rock-salt NaBr [Fm-3m] was studied in PBEsol+D3(BJ), where its unit cell volume equals 195.9 Å³ and its number of formula units Z equals 4.
Within r²SCAN+rVV10, the indium aluminum telluride InAlTe3 [Cc] is found to have a cell volume V of 679.0 Å³ and a number of formula units Z of 4.
Within rigid-ion Morse (force field), SrZrSi2O7 [C2] is found to have a volume of the conventional unit cell of 287.7 Å³ and a number of formula units Z of 2.
the scandium aluminum nitride Sc5AlN6 [Cm] was studied in PBEsol, where its unit cell volume (24 atoms) equals 303.7 Å³.
the yttrium fluoride YF3 [Pm-3m] was studied in LDA, where its unit-cell volume equals 78.71 Å³ and its number of formula units Z equals 1.
Within r2SCAN, Rb4Ti2NH2OF15 [P1] is found to have a unit cell volume (Z = 1) of 379.0 Å³.
Y6Sb5Te [C2/m] was studied in r²SCAN+rVV10, where its conventional cell volume equals 707.0 Å³ and its number of atoms in the cell equals 24.
Within PBEsol, MoSi2-type FeAl2 is found to have a unit-cell volume (Z = 2) of 74.86 Å³.
Within PET-OMat-S (machine-learned potential), Hg3SSeTe [Imm2] is found to have a unit cell volume of 302.7 Å³ and a number of atoms in the cell of 12.
Within r2SCAN, the molybdenum rhenium silicide Mo2ReSi6 [I4/mmm] is found to have a cell volume (18 atoms) of 238.3 Å³.
Within MACE-MPA-0 (machine-learned potential), the magnesium cadmium tin oxide MgCdSn2O6 [R3] is found to have a unit cell volume (hexagonal axes, 30 atoms) of 375.3 Å³ and a volume per atom of 12.51 Å³.
ZrTi2ZnIn2 intermetallic [I4/mmm] was studied in r2SCAN, where its cell volume equals 449.4 Å³, its number of atoms in the cell equals 24 and its volume per atom equals 18.73 Å³.
Within r2SCAN, Zr2AlC [R-3m] is found to have a cell volume V (hexagonal axes) of 207.6 Å³ and a number of atoms in the cell of 12.
the barium zinc sulfide BaZn2S3 [P42/mnm] was studied in r2SCAN, where its unit cell volume (Z = 4) equals 539.8 Å³.
Within vdW-DF-C09, Sr2SCl2 [C2/m] is found to have a conventional cell volume (Z = 2) of 287.0 Å³ and a volume per atom of 28.70 Å³.
Within HSE06, Cd6S2Te3Se [P1] is found to have a conventional cell volume of 368.5 Å³ and a number of formula units Z of 1.